Calculated properties

Within DFT-r2SCAN, LaNiSnSi (space group Cmcm, No. 63) (remark: metallic, and in good metals electrons carry most of the heat) is found to have a bulk-to-shear modulus ratio of 1.86, a longitudinal acoustic velocity of 4.77 km/s, a transverse acoustic velocity of 2.67 km/s, an average sound speed v_avg of 2.97 km/s, a Debye temperature θ_D of 322 K and a κ_min of 0.74 W m⁻¹ K⁻¹. Within r²SCAN+rVV10, MnHfTe₄ (space group P2/m, No. 10) (remark: metallic, and in good metals electrons carry most of the heat) is found to have a bulk-to-shear modulus ratio of 2.13, a longitudinal acoustic velocity of 2.60 km/s, a transverse acoustic velocity of 1.39 km/s, an average sound speed v_avg of 1.56 km/s, a Debye temperature θ_D of 151 K and a κ_min of 0.32 W m⁻¹ K⁻¹. Within DFT-r2SCAN, CuMg(SeO₃)₂ (space group C2/m, No. 12) is found to have a bulk-to-shear modulus ratio of 2.05, a longitudinal acoustic velocity of 4.83 km/s, a transverse acoustic velocity of 2.63 km/s, an average sound speed v_avg of 2.93 km/s, a Debye temperature θ_D of 366 K and a κ_min of 0.99 W m⁻¹ K⁻¹. CaLa₄Mg₅ (space group P4/mmm, No. 123) was studied in DFT-r2SCAN (remark: metallic, and in good metals electrons carry most of the heat), where its bulk-to-shear modulus ratio equals 1.63, its longitudinal acoustic velocity equals 3.90 km/s, its transverse acoustic velocity equals 2.27 km/s, its average sound speed v_avg equals 2.52 km/s, its Debye temperature θ_D equals 237 K and its κ_min equals 0.47 W m⁻¹ K⁻¹. Within r²SCAN+U, ZnTiV(PO₄)₃ (space group Cc, No. 9) is found to have a bulk-to-shear modulus ratio of 2.80, a longitudinal acoustic velocity of 7.93 km/s, a transverse acoustic velocity of 3.90 km/s, an average sound speed v_avg of 4.38 km/s, a Debye temperature θ_D of 568 K and a κ_min of 1.7 W m⁻¹ K⁻¹. Within DFT-r2SCAN, Sr₂YPd₄Ga₃ (space group P-4m2, No. 115) (remark: metallic, and in good metals electrons carry most of the heat) is found to have a bulk-to-shear modulus ratio of 3.80, a longitudinal acoustic velocity of 3.86 km/s, a transverse acoustic velocity of 1.70 km/s, an average sound speed v_avg of 1.92 km/s, a Debye temperature θ_D of 206 K and a κ_min of 0.52 W m⁻¹ K⁻¹. CoPt₆Cu (space group Fm-3m, No. 225) was studied in DFT-r2SCAN (remark: metallic, and in good metals electrons carry most of the heat), where its bulk-to-shear modulus ratio equals 2.78, its longitudinal acoustic velocity equals 4.42 km/s, its transverse acoustic velocity equals 2.18 km/s, its average sound speed v_avg equals 2.45 km/s, its Debye temperature θ_D equals 299 K and its κ_min equals 0.82 W m⁻¹ K⁻¹. MoRu₃P₂ (space group Pmc2₁, No. 26) was studied in DFT-r2SCAN (remark: metallic, and in good metals electrons carry most of the heat), where its bulk-to-shear modulus ratio equals 2.19, its longitudinal acoustic velocity equals 6.74 km/s, its transverse acoustic velocity equals 3.59 km/s, its average sound speed v_avg equals 4.01 km/s, its Debye temperature θ_D equals 505 K and its κ_min equals 1.4 W m⁻¹ K⁻¹. CrRuIrGa (space group F-43m, No. 216) was studied in DFT-r2SCAN, where its bulk-to-shear modulus ratio equals 1.73, its longitudinal acoustic velocity equals 5.90 km/s, its transverse acoustic velocity equals 3.37 km/s, its average sound speed v_avg equals 3.75 km/s, its Debye temperature θ_D equals 469 K and its κ_min equals 1.2 W m⁻¹ K⁻¹. Within DFT-r2SCAN, cristobalite-type germanium(IV) oxide (space group P4₁2₁2, No. 92) is found to have a bulk-to-shear modulus ratio of 0.80, a longitudinal acoustic velocity of 3.73 km/s, a transverse acoustic velocity of 2.55 km/s, an average sound speed v_avg of 2.78 km/s, a Debye temperature θ_D of 338 K and a κ_min of 0.82 W m⁻¹ K⁻¹. Experimentally, GeO2 (amorphous) has a transverse speed of sound of 2.21 km/s (290 K) and a Debye temperature of 307 K (from elastic constants, sound velocities). Experimentally, GeO2 (rutile, P42/mnm) has a longitudinal speed of sound of 8.56 km/s (293 K, Hill average of single-crystal elastic constants, ultrasonic pulse). Within DFT-r2SCAN, Ti₄ZnGa₃ (space group Fmmm, No. 69) (remark: metallic, and in good metals electrons carry most of the heat) is found to have a bulk-to-shear modulus ratio of 1.84, a longitudinal acoustic velocity of 5.90 km/s, a transverse acoustic velocity of 3.31 km/s, an average sound speed v_avg of 3.69 km/s, a Debye temperature θ_D of 442 K and a κ_min of 1.1 W m⁻¹ K⁻¹. Within DFT-r2SCAN, CaPtAl6 (space group P4/mmm) (remark: metallic, and in good metals electrons carry most of the heat) is found to have a bulk-to-shear modulus ratio of 2.01, a longitudinal acoustic velocity of 5.78 km/s, a transverse acoustic velocity of 3.16 km/s, an average sound speed v_avg of 3.52 km/s, a Debye temperature θ_D of 390 K and a κ_min of 0.93 W m⁻¹ K⁻¹.